Simulation summary

[r²SCAN] SrCoSiH (P4/nmm): total spin moment = 0.00 μB/formula unit
[r²SCAN] TiCo2Cu (P4/mmm) (remark: doubtful): total spin moment = 0.92 μB/formula unit
[r²SCAN] LuScOsAu (P4/nmm): total spin moment = 0.00 μB/formula unit
[r²SCAN] pyrochlore PbTiO3: total spin moment = 0.00 μB/formula unit
[MS2] CsCl-type ZrCo: total spin moment = 1.0 μB/formula unit
[r²SCAN] LiGdAg3Ir3(SO4)8 (P-1) (remark: the magnetic order is undecided): total spin moment = 7.00 μB/formula unit
[r²SCAN] ThCr2Si2-type LaCo2Si2: total spin moment = 0.00 μB/formula unit
[HSEsol] Cu2GaVSe4 (I-4) (remark: another spin order may be lower): total spin moment = 2.0 μB/formula unit
[r2SCAN+U] Rb3Cu2F6 (I4/mmm): total spin moment = 1.00 μB/formula unit
[GGA-PBE] Mg2Mn2Ni11In7 (C2/m) (remark: another spin order may be lower): total spin moment = 8.27 μB/formula unit
[rev-vdW-DF2] V4Se3Te5 (P3m1) (remark: another spin order may be lower): total spin moment = 3.44 μB/formula unit
[r²SCAN] LaRuIn5 (P4/mmm): total spin moment = 0.00 μB/formula unit